First-principles data

CsHTe (space group P2₁/m) by r²SCAN+D3(BJ)-ATM → hole mass (harmonic mean over directions) 0.792 m_e
ordered CdSiP₀.₅Sb₁.₅ (space group C2) by HISS+SOC → hole mass (harmonic mean over directions) 0.159 m_e, highest zone-centre vibration of the computed cell 459.2 cm⁻¹
RbLiPbF6 (space group P312), on the lattice of RbLiGeF6 by BLYP (remark: doubtful) → hole mass (harmonic mean over directions) 8.855 m_e
BeCu₂SnTe₄ (space group I4̄) by HLE16 → hole mass (harmonic mean over directions) 0.243 m_e
NaYOsH₆ (space group F4̄3m) by GGA-PBEsol (remark: doubtful) → hole mass (harmonic mean over directions) 6.690 m_e
LaLuCu₂O₂Te₂ (space group P4mm) by r²SCAN → hole mass (harmonic mean over directions) 0.425 m_e
RbGaTe₂ (space group I4/mcm) by BEEF-vdW → hole mass (harmonic mean over directions) 0.723 m_e
ordered Mg₀.₃₇₅Cd₀.₁₂₅Zn₀.₅Se (space group P3m1) by PBEsol+D3 → hole mass (harmonic mean over directions) 0.423 m_e
ordered Mg₀.₂Hg₀.₂Zn₀.₆Te (space group R3m) by PBEsol+D3 → hole mass (harmonic mean over directions) 0.191 m_e
Ca4Bi2O (space group I4/mmm), +0.5% uniaxial strain along [100] by GGA-PBEsol → hole mass (harmonic mean over directions) 0.177 m_e, energy relative to the unstrained cell 0.134 meV/atom, uniaxial stress, positive in tension 0.438 GPa
C12H12N2Te2 (space group P-1), at 8 GPa by rVV10 → hole mass (harmonic mean over directions) 0.683 m_e
Tl₂PuCl₆ (space group P3̄m1) by GGA-PBEsol (remark: doubtful) → hole mass (harmonic mean over directions) 4.688 m_e
ordered In₀.₅Ga₀.₂₅Al₀.₂₅Sb₀.₂₅P₀.₇₅ (space group Pm) by r²SCAN → hole mass (harmonic mean over directions) 0.206 m_e, highest zone-centre vibration of the computed cell 401.0 cm⁻¹, energy of mixing from Ga3AlSbP3 and In3AlSbP3 in the Pm structure -23.59 meV/atom
Mg₂TiS₄ (space group P3̄m1) by r²SCAN → hole mass (harmonic mean over directions) 0.956 m_e, shear modulus (Hill average) 22.08 GPa, Young's modulus (Hill average) 58.63 GPa, elastic constant C11 80.39 GPa, elastic constant C12 39.70 GPa
MgHgCdS₃ (space group P3m1) by GGA-PBEsol → hole mass (harmonic mean over directions) 0.323 m_e, shear modulus (Hill average) 16.85 GPa, Young's modulus (Hill average) 46.21 GPa, elastic constant C11 84.78 GPa, elastic constant C12 52.74 GPa
ordered CdS₀.₆Se₀.₂Te₀.₂ (space group R3m) by r²SCAN (remark: doubtful: the gap is so narrow that the bands may be inverted) → hole mass (harmonic mean over directions) 0.272 m_e